When Li3PSe4 (I-42m) is calculated with GGA-PBEsol, the cell volume (16 atoms) is 358.9 Å³.

When O8Si3Sn (C2/m) is calculated with PET-OMat-S (machine-learned potential), the volume of the conventional unit cell is 217.5 Å³ and the number of formula units Z is 2.

We ran r²SCAN on TlInTeS (R3m) and found that its conventional cell volume (hexagonal axes, Z = 3) is 343.1 Å³ and its volume per atom is 28.59 Å³.

When Sn5S3Se2 (R-3m) is calculated with WC, the unit cell volume (hexagonal axes) is 760.6 Å³, the number of atoms in the cell is 30 and the volume per atom is 25.35 Å³.

We ran r²SCAN+U on NbNiO4 (P2/c) and found that its volume of the unit cell (Z = 2) is 124.4 Å³.

When As4Ga5Sb (Imm2) is calculated with GGA-PBEsol, the unit cell volume is 481.3 Å³, the number of formula units Z is 2 and the volume per atom is 24.07 Å³.

We ran GGA-PBEsol on Ni3GaB (R-3m) and found that its unit-cell volume (hexagonal axes) is 160.9 Å³, its number of atoms in the cell is 15 and its volume per atom is 10.73 Å³.

When Hg3STe2 (P-3m1) is calculated with r²SCAN, the conventional cell volume (Z = 1) is 155.3 Å³.

We ran vdW-DF3-opt2 on Ag3CaGa2 (Cmmm) and found that its cell volume V (12 atoms) is 234.1 Å³.

We ran SCAN+rVV10 on AlInPt6 (Fm-3m) and found that its volume of the conventional unit cell is 475.6 Å³ and its number of atoms in the cell is 32.

When AsSe3Tl3 (R3m) is calculated with GGA-PBE, the cell volume (hexagonal axes, Z = 3) is 660.5 Å³.

When SiN2 (Pa-3) is calculated with r²SCAN+rVV10, the cell volume is 87.24 Å³ and the number of atoms in the cell is 12.

When Al3In3P5Sb (P3m1) is calculated with r²SCAN, the unit cell volume is 291.7 Å³, the number of atoms in the cell is 12 and the volume per atom is 24.31 Å³.

When elpasolite Cs2NaScBr6 (Fm-3m) is calculated with GGA-PBEsol, the conventional cell volume (40 atoms) is 1326 Å³.

We ran GGA-PBEsol on CuInSSe (Cc) and found that its cell volume is 358.2 Å³ and its number of atoms in the cell is 16.

When LaCoGa5 (P4/mmm) is calculated with GGA-PBEsol, the unit cell volume is 126.2 Å³ and the number of formula units Z is 1.

We ran DFT-LDA on BCr (Cmcm) and found that its volume of the unit cell is 63.45 Å³, its number of atoms in the cell is 8 and its volume per atom is 7.931 Å³.

We ran r²SCAN+rVV10 on Li3S18Sb11 (P1) and found that its unit cell volume is 764.8 Å³ and its number of formula units Z is 1.

When GaIn2P2Sb (P3m1) is calculated with GGA-PBEsol, the unit cell volume is 158.5 Å³, the number of atoms in the cell is 6 and the volume per atom is 26.42 Å³.

When CaLaPrZn (I4/mmm) is calculated with PET-OMat-S (machine-learned potential), the conventional cell volume (16 atoms) is 531.6 Å³.

When BrCl8Pa2 (C2/m) is calculated with r²SCAN+rVV10, the cell volume (22 atoms) is 753.7 Å³.

When HfO4V (P2_1) is calculated with GGA-PBEsol, the unit-cell volume (Z = 2) is 118.6 Å³ and the volume per atom is 9.881 Å³.

When La2NiP (Cmcm) is calculated with r²SCAN, the conventional cell volume is 423.2 Å³ and the number of formula units Z is 4.

We ran MACE-MPA-0 (machine-learned potential) on YScInAlO6 (R3) and found that its unit cell volume (hexagonal axes) is 364.4 Å³ and its number of formula units Z is 3.

When HfTa2N4 (Cmcm) is calculated with r²SCAN, the cell volume V is 310.5 Å³ and the number of formula units Z is 4.

When ZrPt4HgAu3 (Fmm2) is calculated with GGA-PBEsol, the volume of the unit cell (36 atoms) is 598.5 Å³.

We ran r²SCAN+U on La4MgMn3O12 (P-1) and found that its unit cell volume (Z = 1) is 238.6 Å³.

We ran GGA-PBEsol on ThGe (Fm-3m) and found that its cell volume is 217.4 Å³ and its number of formula units Z is 4.

When C4H2N4S4 (C2/c) is calculated with r²SCAN+D3(BJ), the unit-cell volume (56 atoms) is 799.4 Å³ and the volume per atom is 14.28 Å³.

When MoGeO4 (P-421m) is calculated with r²SCAN, the cell volume is 125.0 Å³ and the number of atoms in the cell is 12.

When Mo2PtS3Se3 (P3m1) is calculated with rVV10, the cell volume V (9 atoms) is 183.7 Å³.

When RbKMg2Sb2 (P4mm) is calculated with GGA-PBEsol, the unit cell volume is 194.3 Å³ and the number of formula units Z is 1.